Computed values

- monoclinic BaBi₂O₆ (C2/c): r2SCAN mean first-shell distance ⟨R⟩ for the Bi site 2.122 angstrom